[r2SCAN] tetragonal Al2LaPtSi (I4mm): La 5d contribution to N(EF) in states per eV per La atom = 0.37, La 4f contribution to N(EF) in states per eV per La atom = 0.063, Pt 5d contribution to N(EF) in states per eV per Pt atom = 0.11, Al 3p contribution to N(EF) in states per eV per Al atom = 0.20, Si 3p contribution to N(EF) in states per eV per Si atom = 0.15
[r2SCAN with spin–orbit coupling] tetragonal GaRuTi (I4mm): orbital moment μL of Ti for spins parallel to the a axis = -0.007 μ_B
[r2SCAN+rVV10] orthorhombic AsK2S5U (Cmc21): convex hull distance ΔE_hull = 85 meV/atom, atomisation energy per atom = 4.08 eV atom⁻¹, crystallographic density Dx = 3.73 g cm⁻³, SOC-corrected formation energy = -1.170 eV atom⁻¹
[r2SCAN] orthorhombic AlGaMg2O5 (Ima2): calculated minimum direct band gap = 3.25 eV
[r2SCAN+rVV10 with HSE06 band edges] Bi2Se2S (R3m), Se on Bi's site, site 3a at 0 0 0 (remark: further charges may be stable): 0–0 transition energy for electron capture starting from charge state 0 = 0.58 eV, Franck–Condon shift for electron capture at charge 0 = 0.53 eV, avg. phonon energy (e⁻ capture at q = 0) = 13 meV, lower bound on the Huang–Rhys factor S for electron capture in charge state 0 = 39.9, configuration-coordinate crossing-point barrier for electron capture by the 0 charge state = 0.00 eV
[r2SCAN+rVV10] trigonal AgBr6PtRb (P312): convex hull distance ΔE_hull = 98 meV/atom, atomisation energy per atom = 2.81 eV atom⁻¹, crystallographic density Dx = 4.71 g cm⁻³, SOC-corrected formation energy = -0.698 eV atom⁻¹
[DD-RSH-CAM] MoO3 (Pna21), F on O's site, site 4a at 0.25 0.27 0.04 (remark: further charges may be stable): (+/0) level relative to the valence band maximum = 3.23 eV, (+/0) level's depth below the conduction band minimum = 0.67 eV
[r2SCAN with spin–orbit coupling] orthorhombic InLa3O6 (Cmc21): band gap Eg including spin-orbit coupling (r2SCAN) = 3.26 eV
[OFR2] Sr2NH (Fd-3m), on the lattice of Sr2NF: hole effective mass mh* harmonically averaged over directions = 4.124 m_0
[r2SCAN+rVV10] Fm-3m NbN (100)/Pnma Sr2Ge (100): minimum interfacial distance = 2.50 angstrom, interfacial dipole = 0.849 eV
[r2SCAN] triclinic F8GaKSn2 (P-1): conduction-band effective mass = 0.94 m_0
[HSE06] orthorhombic HgSeTeZn (Pmn21), +1% strain applied along the [100] axis: calculated band-gap energy = 0.56 eV
[r2SCAN] tetragonal Ag2Cu2S4Ti (I-42m): convex hull distance ΔE_hull = 0.0 meV/atom, atomisation energy per atom = 4.01 eV atom⁻¹, crystallographic density Dx = 4.82 g cm⁻³
[r2SCAN] tetragonal Rh4Ru (I4/m): absorptive part of the interband relative permittivity at 0.5 eV = 181, absorptive part of the interband relative permittivity at 0.75 eV = 90, absorptive part of the interband relative permittivity at 1 eV = 66, absorptive part of the interband relative permittivity at 1.25 eV = 62, absorptive part of the interband relative permittivity at 1.5 eV = 55, absorptive part of the interband relative permittivity at 2 eV = 35
[r2SCAN with spin–orbit coupling] tetragonal Al2SeSi (I-42d), electrons as charge carriers: peak thermoelectric power factor per relaxation time at 300 K for a thermopower magnitude of 100 μV/K or more = 6.4 ×10¹⁰ W/(m K² s)
[r2SCAN+U] trigonal Ba2Fe10NiO22Sn2 (P-3m1), 300 K: intragranular κ_lat along the a axis (grain size 100 nm) = 3.6 W/(m K), intragranular κ_lat along the b axis (grain size 100 nm) = 3.6 W/(m K), phonon thermal conductivity in the c direction inside one 100 nm grain = 1.9 W/(m K)
[r2SCAN] monoclinic GeLu2O5 (C2/c): vibrational free energy F_vib at T = 50 K = 65 meV/atom, vibrational free energy F_vib at T = 100 K = 63 meV/atom, vibrational free energy F_vib at T = 200 K = 52 meV/atom, vibrational free energy F_vib at T = 298 K = 33 meV/atom, vibrational free energy F_vib at T = 600 K = -60 meV/atom, vibrational free energy F_vib at T = 1000 K = -239 meV/atom
[r2SCAN] rhombohedral Ca2Cu3Mg (R-3m): ΔEf = -0.02 eV atom⁻¹
[r2SCAN] trigonal CoKS2 (P-3m1): energy separation between the two highest valence bands = 0.04 eV
[OFR2] monoclinic Ge2Hf3Pd4Si2 (C2/m), neutral interstitial oxygen atom (O_i), periodic cell with 33 atoms: density of states N(E) averaged over approximately EF ± 0.4 eV = 0.333 states/eV per atom
[r2SCAN with spin–orbit coupling] β-Ag2Te (P21/c) (remark: The undoped crystal's own electrons and holes change the coefficient by 10 μV/K or more up to 10²⁰ per cm³ at 300 K, up to 10²⁰ at 600 K and up to 10²⁰ at 900 K, and the second set's often at heavier doping and lower temperature too. Those values hang on the overlap, and on giving electrons and holes the same relaxation time. r2SCAN can close a real gap. HSE06 gives these bands a gap of 0.03 eV): Seebeck coefficient S of the undoped material at 300 K = 2 μV/K, Seebeck coefficient S of the undoped material at 600 K = 4 μV/K, Seebeck coefficient S of the undoped material at 900 K = 0 μV/K
[r2SCAN] tetragonal RhSi3Th (I4mm): room-temperature resistivity = 31.0 micro-ohm cm
[DD-RSH-CAM] Ge4SeS3 (P-1), Se on Ge's site, site 2i at 0.24 0.86 0.37: (0/2−) level relative to the valence band maximum = 0.85 eV, (0/2−) level's depth below the conduction band minimum = 0.77 eV
[revTPSS] CsCl-type AlIr, -2.25% strain applied along the [001] axis: calculated band-gap energy = 0.00 eV